{"compound": "Ir2LaB2N", "space_group": "I4/mmm", "method": "r2SCAN", "volume per atom [Å3/atom]": 12.8}
{"compound": "Pb4SrBa", "space_group": "P2_1/m", "system": "2 + 2 superlattice", "method": "HSE12s", "volume per atom [Å3/atom]": 36.5}
{"compound": "Sc4CSe3", "space_group": "Cmmm", "method": "r2SCAN", "volume per atom [Å3/atom]": 18.5}
{"compound": "Y3TmLi4Se8", "space_group": "R-3m", "method": "r2SCAN", "volume per atom [Å3/atom]": 23.0}